Simulation summary

With PBEsol, we obtain for trigonal Co3Ni4Cu3 [No. 156] (remark: another spin order may be lower) a total magnetic moment of 6.89 μB/formula unit.

With r2SCAN, we obtain for hexagonal Ti2SiB2 [No. 187] a total magnetic moment of 0.00 μB/formula unit.

With r2SCAN+rVV10, we obtain for orthorhombic I3Br2Cl [No. 63] a total magnetic moment of 0.00 μB/formula unit.

With r2SCAN, we obtain for tetragonal HfCuSi2 [No. 129] a total magnetic moment of 0.00 μB/formula unit.

With r2SCAN, we obtain for tetragonal Mn2OTe [No. 123] a total magnetic moment of 0.00 μB/formula unit.

Calculations on wolframite nickel tungstate with PBEsol+U (remark: not the ground state) yield a total magnetic moment of 2.00 μB/formula unit.

Calculations on orthorhombic Ti5Au6Al [No. 71] with r2SCAN yield a total magnetic moment of 5.00 μB/formula unit.

With r2SCAN, we obtain for NaSb(PO4)2 [R-3] a total magnetic moment of 0.00 μB/formula unit.

Calculations on CsSH [I4/m] with r2SCAN+rVV10 yield a total magnetic moment of 0.00 μB/formula unit.

Calculations on barium monoferrite (BaFe2S4) [No. 87] with PBEsol+SOC yield a total magnetic moment of 0.00 μB/formula unit.

Calculations on NiRh4Ir [Cmc21] with r2SCAN yield a total magnetic moment of 2.41 μB/formula unit.

Calculations on tetragonal YFe2B2 [No. 139] with LDA (VWN) yield a total magnetic moment of 0.94 μB/formula unit.